First-principles data

PET-OMat-S (machine-learned potential) predicts that RuNbO4 (Cmmm) has a cell volume V of 138.6 Å³ and a number of atoms in the cell of 12. CHGNet 0.3.0 (machine-learned potential) gives rhombohedral NiNaO2 a cell volume V (hexagonal axes) of 123.3 Å³ and a number of atoms in the cell of 12. DFT-r2SCAN gives Mg2SnSiP4 (I-4) a cell volume V of 366.3 Å³ and a number of atoms in the cell of 16. DFT-r2SCAN gives HfTi2MoN4 (P2/m) a cell volume V of 163.3 Å³ and a number of atoms in the cell of 16. DFT-r2SCAN predicts that calcite-type ScBO3 (#167) has a cell volume V (hexagonal axes) of 302.3 Å³, a number of atoms in the cell of 30 and a volume per atom of 10.08 Å³. DFT-PBE predicts that Cs2NaRhCl6 (Fm-3m) has a cell volume V of 1144 Å³ and a number of atoms in the cell of 40. DFT-r2SCAN predicts that MgSeO4 (#64) has a cell volume V of 561.1 Å³ and a number of formula units Z of 8. DFT-HSE06 predicts that Rh3Ga (Fmmm) has a cell volume V of 217.7 Å³, a number of atoms in the cell of 16 and a volume per atom of 13.61 Å³. DFT-PBEsol gives BiAlSe (#62) a cell volume V (12 atoms) of 326.0 Å³. DFT-r2SCAN predicts that Ni2PtRh3Co2 (#8) has a cell volume V (Z = 2) of 203.8 Å³. DFT-PBEsol gives SnAuPdZr (#216) a cell volume V of 294.8 Å³, a number of atoms in the cell of 16 and a volume per atom of 18.43 Å³. PET-OMat-S (machine-learned potential) gives MnP-type PdSi a cell volume V (Z = 4) of 120.4 Å³ and a volume per atom of 15.06 Å³. optB88-vdW gives Al5N2As3 (#160) a cell volume V (hexagonal axes, 30 atoms) of 546.7 Å³. DFT-PBEsol gives Si7C (#25) a cell volume V of 136.9 Å³, a number of atoms in the cell of 8 and a volume per atom of 17.11 Å³. DFT-r2SCAN predicts that Sn4Rh (#125) has a cell volume V of 232.8 Å³, a number of formula units Z of 2 and a volume per atom of 23.28 Å³. DFT-PBEsol predicts that rock salt SrSe has a cell volume V (Z = 4) of 239.0 Å³. r2SCAN+rVV10 gives C14H18Cl3NO2S (#4) a cell volume V (Z = 2) of 815.9 Å³. DFT-HSE06 predicts that Bi2O3 (#167) has a cell volume V (hexagonal axes) of 489.9 Å³ and a number of atoms in the cell of 30. PET-MAD-S 1.6+D3(BJ) (machine-learned potential) gives In4Se3S (#187) a cell volume V of 455.9 Å³ and a number of formula units Z of 2. PBEsol, at 300 K with vibrations, on the crystal relaxed again in that gives filled skutterudite Os4CeP12 a cell volume V (34 atoms) of 524.6 Å³. DFT-r2SCAN gives IrNiTaMg (#216) a cell volume V of 236.5 Å³ and a number of atoms in the cell of 16. WC gives RuY (#194) a cell volume V (4 atoms) of 89.84 Å³. SevenNet-0+D3(BJ) (machine-learned potential) predicts that HgIn2Se4 (I-4) has a cell volume V (14 atoms) of 398.1 Å³. DFT-r2SCAN gives V2CrO5 (#9) a cell volume V of 321.9 Å³ and a number of atoms in the cell of 32. DFT (LDA) predicts that SnSi2Ge3N8 (#6) has a cell volume V of 167.1 Å³, a number of atoms in the cell of 14 and a volume per atom of 11.94 Å³. PET-OMAD-S (machine-learned potential) predicts that BaCu2S2 (I41/amd) has a cell volume V (20 atoms) of 482.6 Å³. PBE0 gives TiZr3Ge2O12 (#5) a cell volume V of 754.6 Å³ and a number of atoms in the cell of 72. DFT-r2SCAN gives TlKO2 (#166) a cell volume V (hexagonal axes) of 188.5 Å³ and a number of formula units Z of 3. DFT-r2SCAN predicts that MnK2FCl4 (#123) has a cell volume V (Z = 1) of 201.3 Å³. DFT-PBE gives ReMgSr2O6 (#225) a cell volume V of 506.7 Å³, a number of formula units Z of 4 and a volume per atom of 12.67 Å³. DFT-r2SCAN predicts that Sn2ZnBeAs4 (#82) has a cell volume V of 379.5 Å³ and a number of formula units Z of 2. r2SCAN+rVV10 predicts that NbAsF10 (#2) has a cell volume V (Z = 2) of 331.0 Å³ and a volume per atom of 13.79 Å³.